First-principles data

At the r2SCAN meta-GGA level, monoclinic Ge2 P2 S6 (space group P2$_{1}$/c) shows a root-mean-square displacement of Ge along one axis at 298 K of 0.141 Å, a root-mean-square displacement of P along one axis at 298 K of 0.110 Å and a root-mean-square displacement of S along one axis at 298 K of 0.136 Å.

According to r2SCAN meta-GGA, rhombohedral Al3 Cu1 Sc2 (space group R$\bar{3}$m) has a root-mean-square displacement of Sc along one axis at 298 K of 0.077 Å, a root-mean-square displacement of Cu along one axis at 298 K of 0.089 Å and a root-mean-square displacement of Al along one axis at 298 K of 0.077 Å.

At the r2SCAN+rVV10 level, tetragonal Cl2 Tl1 (space group I4$_{1}$/a) shows a root-mean-square displacement of Tl along one axis at 298 K of 0.200 Å and a root-mean-square displacement of Cl along one axis at 298 K of 0.225 Å.

According to r2SCAN meta-GGA, cubic Co1 Ge1 Mn1 Rh1 (space group F$\bar{4}$3m) has a root-mean-square displacement of Mn along one axis at 298 K of 0.065 Å, a root-mean-square displacement of Co along one axis at 298 K of 0.069 Å, a root-mean-square displacement of Rh along one axis at 298 K of 0.065 Å and a root-mean-square displacement of Ge along one axis at 298 K of 0.068 Å.

At the r2SCAN meta-GGA level, GdBiO3 (space group R-3) shows a root-mean-square displacement of Gd along one axis at 298 K of 0.080 Å, a root-mean-square displacement of Bi along one axis at 298 K of 0.088 Å and a root-mean-square displacement of O along one axis at 298 K of 0.104 Å.

According to r2SCAN meta-GGA, orthorhombic Ba1 N8 Si6 (space group Imm2) has a root-mean-square displacement of Ba along one axis at 298 K of 0.086 Å, a root-mean-square displacement of Si along one axis at 298 K of 0.053 Å and a root-mean-square displacement of N along one axis at 298 K of 0.067 Å.

According to r2SCAN meta-GGA, rhombohedral Bi1 O3 Y1 (space group R$\bar{3}$) has a root-mean-square displacement of Y along one axis at 298 K of 0.077 Å, a root-mean-square displacement of Bi along one axis at 298 K of 0.087 Å and a root-mean-square displacement of O along one axis at 298 K of 0.099 Å.

At the r2SCAN meta-GGA level, tetragonal LiNH$_{2}$ shows a root-mean-square displacement of Li along one axis at 298 K of 0.138 Å, a root-mean-square displacement of N along one axis at 298 K of 0.126 Å and a root-mean-square displacement of H along one axis at 298 K of 0.234 Å.

According to r2SCAN+rVV10, monoclinic Bi1 Rb2 Se4 Y1 (space group P2/m) has a root-mean-square displacement of Rb along one axis at 298 K of 0.131 Å, a root-mean-square displacement of Y along one axis at 298 K of 0.097 Å, a root-mean-square displacement of Bi along one axis at 298 K of 0.108 Å and a root-mean-square displacement of Se along one axis at 298 K of 0.100 Å.

According to r2SCAN+rVV10, tetragonal Ca3 Mg1 Te4 (space group P4/mmm) has a root-mean-square displacement of Ca along one axis at 298 K of 0.108 Å, a root-mean-square displacement of Mg along one axis at 298 K of 0.214 Å and a root-mean-square displacement of Te along one axis at 298 K of 0.107 Å.

According to r2SCAN+rVV10, SrThBr6 (space group Pmma) has a root-mean-square displacement of Sr along one axis at 298 K of 0.123 Å, a root-mean-square displacement of Th along one axis at 298 K of 0.117 Å and a root-mean-square displacement of Br along one axis at 298 K of 0.125 Å.

According to r2SCAN meta-GGA, monoclinic Ca3 Mo1 O6 (space group P2$_{1}$/c) has a root-mean-square displacement of Ca along one axis at 298 K of 0.089 Å, a root-mean-square displacement of Mo along one axis at 298 K of 0.063 Å and a root-mean-square displacement of O along one axis at 298 K of 0.094 Å.